Simulation summary

We ran r²SCAN+rVV10 on HgSrNa2Sb2 in Pmc21 and found that its E_hull is 0.0 meV per atom, its E_coh per atom is 2.47 eV/atom, its ρ is 5.52 g/cm3 and its formation energy per atom including spin-orbit coupling is -0.721 eV/atom.

When a TiB(110) slab in Pnma (6.8 Å film) is calculated with DFT (r2SCAN), the mean nearest-neighbour distance is 2.003 Å, the distance between the top and bottom atomic planes of the slab is 6.170 Å and the min. internuclear distance is 1.725 Å.

When ScNi2AsO6 in R3 is calculated with r²SCAN+U, the average Bader volume of Ni is 8.9 Å3, the average Bader volume of Sc is 8.3 Å3, the average Bader volume of As is 6.0 Å3 and the average Bader volume of O is 11.5 Å3.

We ran r²SCAN+rVV10 on C24H34N2O2Si2 in P-1 and found that its elastic stiffness constant C24 is 0.7 GPa, its elastic stiffness constant C25 is 2.2 GPa, its elastic stiffness constant C26 is 3.7 GPa, its elastic stiffness constant C34 is 1.2 GPa, its elastic stiffness constant C35 is 1.7 GPa and its elastic stiffness constant C36 is -0.3 GPa.

We ran HSE06 + SOC on valence-band holes in KSe3 in C2 and found that its maximum PF/τ at 300 K is 4.1 ×10¹⁰ W/(m K² s), its maximum PF/τ at 600 K is 12 ×10¹⁰ W/(m K² s) and its maximum PF/τ at 900 K is 20 ×10¹⁰ W/(m K² s).

When SnCdLi2S4 in Pmn21 is calculated with DFT (r2SCAN), the shear modulus is 16 GPa and the elastic modulus is 43 GPa.

When Fm-3m Ag(100) on I4/mcm RbN3(112) is calculated with r²SCAN+rVV10 (remark: this method failed a lab check: work of separation), the ideal work of separation (W_sep) is 0.439 J/m².

When OsKCl6 in R-3 is calculated with r²SCAN+rVV10, the mh (∥ ab) is 2.0 m_e and the hole effective mass along the c axis is 3.7 m_e.

We ran r²SCAN+rVV10 shifted to the HSE06 gap on Ta3SeI7 in P63mc and found that its calculated onset–gap separation (E_onset − E_gap) is 0.09 eV, its direct absorption onset at α = 10 μm⁻¹ is 1.62 eV, its absorption coefficient at 589 nm from direct transitions is 8.3 per μm and its limiting efficiency of a 0.5-micrometre-thick solar cell based on the direct absorption spectrum is 30.7 %.

We ran rVV10 on Sr2SI2 in R-3m and found that its formation energy is -2.2 eV/atom.

We ran DFT (r2SCAN) on a SnSr2(101) slab in Pnma (terminated by Sn over Sr) and found that its perpendicular relaxation of the outermost tin atoms away from the slab's central plane is -0.23 Å.

We ran DFT (r2SCAN) on Y4Ba3O9 in R32 (remark: signs depend on the cell's orientation) and found that its frequency-doubling coefficient d11 is -0.41 pm/V.

When conduction electrons in CaTe2O5 in P21/c is calculated with r²SCAN + SOC, the Seebeck coefficient at 300 K and a carrier concentration of 1e+18 cm⁻³ is -502 μV K⁻¹, the Seebeck coefficient at 300 K and a carrier concentration of 1e+19 cm⁻³ is -306 μV K⁻¹, the Seebeck coefficient at 300 K and a carrier concentration of 1e+20 cm⁻³ is -131 μV K⁻¹ and the Seebeck coefficient at 300 K and a carrier concentration of 1e+21 cm⁻³ is -44 μV K⁻¹.

We ran DFT (r2SCAN) on Ga4ZnBa2Ge3 in P-4m2 and found that its 5p-projected electron count per Ba site in the occupied bands is 5.9, its occupied Ba 5p band center relative to the Fermi level is -13.99 eV, its 3d-projected electron count per Zn site in the occupied bands is 10, its occupied Zn 3d band center relative to the Fermi level is -7.44 eV, its 4s-projected electron count per Ga site in the occupied bands is 1.3 and its occupied Ga 4s band center relative to the Fermi level is -6.35 eV.

When BaNi3Li2 in P6/mmm is calculated with hybrid DFT (HSE06) (remark: without LO-TO splitting), the highest Γ-point phonon frequency is 418 1/cm.

When MnCaGe in P4/nmm is calculated with PBEsol+DMFT at 600 K with a fixed double counting, the magnetic-ion PDOS normalized to the total DOS at the poorer DMFT gap edge (0 when the gap is absent or determined by a wide band) is 0.00 %.

When CuNi3La in Imma is calculated with DFT (r2SCAN), the ⟨q_Bader⟩(La) is 1.49 e, the ⟨q_Bader⟩(Ni) is -0.40 e and the ⟨q_Bader⟩(Cu) is -0.31 e.

We ran SevenNet-l3i5 (machine-learned potential) on neutral antisite nickel on the copper sublattice in Cu2Ni7 in P-62m (27-atom cell, Cu-rich) and found that its formation energy E_f is 0.0 eV.

When a UAsP(101) slab in P4/nmm (terminated by P over As) is calculated with DFT (r2SCAN), the directionally averaged tensile surface stress is 0.7 N/m.

We ran PBE0 on a vacancy–titanium defect pair (V(O)–Ti(Mg)) in MgO (remark: Ti_Mg–v_O(+4) may not be converged) and found that its (+3/+4) thermodynamic transition level above the valence band edge is 1.95 eV.

When HfVB4 in Pmmm (1 + 1 superlattice) is calculated with DFT-PBEsol, the formation energy is -0.9 eV/atom.

When BaTeO4 in Pbcn is calculated with r²SCAN shifted to the HSE06 gap, the direct absorption onset at α = 1 μm⁻¹ is 5.02 eV, the calculated onset–gap separation (E_onset − E_gap) is 0.80 eV, the direct absorption onset at α = 10 μm⁻¹ is 5.42 eV, the absorption coefficient at 589 nm from direct transitions is 0.00 per μm and the limiting efficiency of a 0.5-micrometre-thick solar cell based on the direct absorption spectrum is 0.0 %.

When Cs3Ag2YF9 in P-3m1 is calculated with DFT (r2SCAN), the Fermi-level DOS projected onto Ag 4d orbitals (per eV per Ag atom) is 0.99, the Fermi-level DOS projected onto Y 4d orbitals (per eV per Y atom) is 0.017 and the Fermi-level DOS projected onto F 2p orbitals (per eV per F atom) is 0.12.

We ran r²SCAN+rVV10 shifted to the HSE06 gap on Tl3Er3PaS8 in R-3m (remark: 4f levels left out) and found that its calculated onset–gap separation (E_onset − E_gap) is 0.18 eV, its direct absorption onset at α = 10 μm⁻¹ is 4.48 eV, its absorption coefficient at 589 nm from direct transitions is 1.5 per μm and its limiting efficiency of a 0.5-micrometre-thick solar cell based on the direct absorption spectrum is 18.1 %.